formula & space group & functional & result \\
\hline
Rh4PtZn4Ge & R-3m & DFT (r2SCAN) & shear modulus 84 GPa; Young's modulus 221 GPa \\
InIr$_2$NiB & P4/mmm, tetragonal & DFT (r2SCAN) & shear modulus 81.2 GPa; Young's modulus 218 GPa; Poisson ratio 0.34; density 14.1 g/cm³; hydrostatic bulk modulus 227 GPa; universal anisotropy index 1.6 \\
CrSeS & P-3m1 & r2SCAN+rVV10 & shear modulus 21.7 GPa; Young's modulus 55.0 GPa; Poisson ratio 0.27; density 4.83 g/cm³; hydrostatic bulk modulus 30.4 GPa; universal anisotropy index 6.4 \\
AlZnPd & I4mm, tetragonal & DFT (r2SCAN) & shear modulus 43.7 GPa; Young's modulus 119 GPa; Poisson ratio 0.36; density 7.75 g/cm³; hydrostatic bulk modulus 141 GPa; universal anisotropy index 4.8 \\
InNi$_2$Ti$_2$ & P4/mbm, tetragonal & DFT (r2SCAN) & shear modulus 72.9 GPa; Young's modulus 189 GPa; Poisson ratio 0.29; density 7.39 g/cm³; hydrostatic bulk modulus 151 GPa; universal anisotropy index 0.05 \\
La2Ru2Zn2C & C2/m & DFT (r2SCAN) & shear modulus 32.1 GPa; Young's modulus 85.5 GPa; Poisson ratio 0.33; density 7.69 g/cm³; hydrostatic bulk modulus 84.9 GPa; universal anisotropy index 1.3 \\
Y2TaPt4Si3 & P-4m2 & DFT (r2SCAN) & shear modulus 46.6 GPa; Young's modulus 128 GPa; Poisson ratio 0.37; density 11.3 g/cm³; hydrostatic bulk modulus 169 GPa; universal anisotropy index 0.92 \\
Ga$_4$Mg$_7$ & P-6m2, hexagonal & DFT (r2SCAN) & shear modulus 32 GPa; Young's modulus 79 GPa \\
AlAgYLa & P4mm, tetragonal & DFT (r2SCAN) & shear modulus 27.6 GPa; Young's modulus 71.7 GPa; Poisson ratio 0.30; density 5.88 g/cm³; hydrostatic bulk modulus 58.2 GPa; universal anisotropy index 0.75 \\
Hf$_3$Ba$_4$S$_{10}$ & I4/mmm, tetragonal & r2SCAN+rVV10 & shear modulus 39.1 GPa; Young's modulus 99.5 GPa; Poisson ratio 0.27; density 5.35 g/cm³; hydrostatic bulk modulus 72.5 GPa; universal anisotropy index 0.49 \\
GaPd$_5$Mn & P4/mmm, tetragonal & DFT (r2SCAN) & shear modulus 46.0 GPa; Young's modulus 125 GPa; Poisson ratio 0.36; density 10 g/cm³; hydrostatic bulk modulus 150 GPa; universal anisotropy index 1.8 \\
Cu$_5$Mn$_2$P$_4$O$_{18}$H$_2$ & P-1, triclinic & r2SCAN+U & shear modulus 47.0 GPa; Young's modulus 123 GPa; Poisson ratio 0.31; density 4.26 g/cm³; hydrostatic bulk modulus 106 GPa; universal anisotropy index 0.64 \\
CuIr$_2$Ca$_8$ & Cm, monoclinic & DFT (r2SCAN) & shear modulus 13.9 GPa; Young's modulus 36.2 GPa; Poisson ratio 0.30; density 3.93 g/cm³; hydrostatic bulk modulus 30.4 GPa; universal anisotropy index 1.0 \\
BiIn$_2$Au & P-3m1, trigonal & r2SCAN+rVV10 & shear modulus 19.7 GPa; Young's modulus 53.9 GPa \\
SnPd$_5$P & P4/mmm, tetragonal & DFT (r2SCAN) & shear modulus 44.0 GPa; Young's modulus 122 GPa; Poisson ratio 0.38; density 10.4 g/cm³; hydrostatic bulk modulus 171 GPa; universal anisotropy index 0.51 \\
CaSb$_2$Te$_4$ & R-3m, rhombohedral & DFT (r2SCAN) & shear modulus 15 GPa; Young's modulus 37 GPa \\